Computed values

YV0.875Al0.125O3 in Pnma, random alloy by r2SCAN+U => average magnitude of the local V spin moment (atomic spheres) 1.52 Bohr magnetons
NbxTa1−xS2 (x = 0.25) in P6_3/mmc, random solid solution by r2SCAN+rVV10 => average magnitude of the local Nb spin moment (atomic spheres) 0.18 Bohr magnetons, average magnitude of the local Ta spin moment (atomic spheres) 0.18 Bohr magnetons
Pb0.867Cu0.133S in Fm-3m, random alloy by r2SCAN+rVV10 (remark: The cell didn't keep the structure that is given, since its atoms moved up to 1.4 Å from their sites, so its values are those of a distorted form) => average magnitude of the local Cu spin moment (atomic spheres) 0.16 Bohr magnetons
Fe0.25Al0.75F3 in R-3c, random alloy by r2SCAN+U => average magnitude of the local Fe spin moment (atomic spheres) 4.09 Bohr magnetons
(NixZn1−x)2P2O7 (x = 0.25) in C2/m, random solid solution by r2SCAN+U => average magnitude of the local Ni spin moment (atomic spheres) 1.71 Bohr magnetons
(LaxGd1−x)2O3 (x = 0.625) in P-3m1, random solid solution by DFT (r2SCAN) => average magnitude of the local Gd spin moment (atomic spheres) 6.84 Bohr magnetons
ZrxW1−xS2 (x = 0.619) in P-3m1, random solid solution by r2SCAN+rVV10 => average magnitude of the local W spin moment (atomic spheres) 0.24 Bohr magnetons